Calculated properties

Within rSCAN, B20 NiSi (P213) (+4.5% shear strain between [001] and [110]) is found to have a near-Fermi-level density of states (DOS, window half-width ≈ 0.2 eV) of 0.310 states/eV per atom.
the zirconium platinum oxide ZrPtO4 (I4_1md, tetragonal) was studied in GGA-PBEsol (remark: doubtful), where its static relative permittivity equals 22.
Within r²SCAN, B1 F1 O3 Pb2 (P6_3/m, hexagonal) is found to have a mean on-site force constant Φ_ii of Pb of 131 N/m, a mean on-site force constant Φ_ii of B of 587 N/m, a mean on-site force constant Φ_ii of O of 288 N/m and a mean on-site force constant Φ_ii of F of 39 N/m.
Within r²SCAN, a neutral N vacancy in CdIn2GeN4 (I-42m) (32-atom cell, from the pure elements) is found to have a formation energy of 2.1 eV.
Within r²SCAN, the strontium ruthenium rhodium silicide Sr2RuRh3Si4 (P-4m2, tetragonal) is found to have a Sr 4d contribution to N(E_F) in states per eV per Sr atom of 0.26, a Ru 4d contribution to N(E_F) in states per eV per Ru atom of 0.49, a Rh 4d contribution to N(E_F) in states per eV per Rh atom of 0.22 and a Si 3p contribution to N(E_F) in states per eV per Si atom of 0.23.
intermetallic ZrFe3 (P6_3/mmc, hexagonal) was studied in r²SCAN, where its Fe–Fe nearest-neighbor distance equals 2.46 Å and its distance between the nearest zirconium and iron atoms equals 2.86 Å.
Within HSE, MgSr2Zn (Fm-3m) is found to have a minimum optical phonon frequency ω_min at the Γ point (imaginary modes negative) of 58.28 1/cm.
Within r2SCAN+U shifted to the HSE06 gap, CaLaCrTiO6 (Pc) is found to have a long-wavelength refractive index of 2.19, a high-frequency relative permittivity of 4.80, a refractive index n (λ = 589 nm) of 2.26, a long-wavelength refractive-index anisotropy of 0.009, a birefringence Δn at 589 nm of 0.009 and an Abbe coefficient of 25.
the tin phosphide Sn3P4 (R-3m, rhombohedral) was studied in r2SCAN+rVV10, where its imaginary dielectric function ε_2 (interband only) at 0.5 eV equals 17, its imaginary dielectric function ε_2 (interband only) at 0.75 eV equals 18, its imaginary dielectric function ε_2 (interband only) at 1 eV equals 18, its imaginary dielectric function ε_2 (interband only) at 1.25 eV equals 16, its imaginary dielectric function ε_2 (interband only) at 1.5 eV equals 14 and its imaginary dielectric function ε_2 (interband only) at 2 eV equals 17.
Within r2SCAN+rVV10 with HSE06 band edges, the IrO2(110)/1L-MoSe2 contact (remark: this method failed a lab check: a barrier's change between two contacts, against spectra) is found to have an n-type Schottky barrier height of 1.47 eV and a p-type Schottky barrier height of 0.331 eV.
intermetallic FeCuAl2 (P4/mmm, tetragonal) was studied in r²SCAN, where its stiffness coefficient c11 equals 225 GPa, its stiffness coefficient c12 equals 105 GPa, its stiffness coefficient c13 equals 90.4 GPa, its stiffness coefficient c33 equals 208 GPa, its stiffness coefficient c44 equals 120 GPa and its stiffness coefficient c66 equals 129 GPa.
the sodium scandium chloride Na2Sc3Cl8 (Cm, monoclinic) was studied in r²SCAN, where its n-type DOS effective mass equals 6.5 m₀, its effective density of states in the conduction band at room temperature equals 4.2e+20 cm^-3, its energy of the next same-spin conduction band above the lowest conduction band equals 0.10 eV, its effective hole mass equals 9.1 m₀, its hole DOS mass m_dh equals 10 m₀ and its N_v at room temperature equals 8.2e+20 cm^-3.
Within r2SCAN+rVV10, non-crystalline Te46Ge27Se27 (remark: a learned potential made the glass) is found to have a dens. of 4.941 g/cm³, a tensile modulus of 16.467 GPa, a CN_avg of 2.597, a bond length averaged over all bonds of 2.560 Å and a formation energy E_f of -0.040 eV atom⁻¹.
the silver platinum fluoride Ag3PtF7 (Cm, monoclinic) was studied in r²SCAN, where its energy above hull (E_hull) equals 22 meV atom⁻¹, its cohesion energy equals 3.23 eV atom⁻¹, its crystallographic density D_x equals 6.80 g/cm³ and its formation energy per atom including spin-orbit coupling equals -1.386 eV atom⁻¹.
cadmium orthosilicate (I-42d, tetragonal) was studied in GGA-PBEsol (remark: without LO-TO splitting), where its ω_max(Γ) equals 894 1/cm.
The (110) surface of K2GeAs2 (Ibam) (ending in K over As) was studied in r2SCAN+rVV10, where its scalar surface stress ½ Tr f (positive if tensile) equals 0.1 N/m.